First-principles data

[DFT (r2SCAN)] ScTiSi2 (space group Amm2): bulk modulus = 126 GPa
[DFT (r2SCAN)] Yb2CdGe2 (space group P4/mbm): unscreened plasma energy of free electrons = 2.92 eV, least unscreened plasma energy over polarisations = 2.49 eV, lowest plasmon = 13.56 eV, sunlight absorbed by an opaque piece = 48 %, daylight through a 10 nm film = 36 %, width of hyperbolic range = 0.00 eV
[hybrid DFT (HSE06)] TiTaHfAl5 (space group P4/mmm): lowest optical phonon at the zone centre (negative if imaginary) = 113.2 cm⁻¹
[r²SCAN+U] Bi2NiO6 (space group P42/mnm): mean on site force constant (Bi) = 411 N/m, mean on site force constant (Ni) = 178 N/m, mean on site force constant (O) = 183 N/m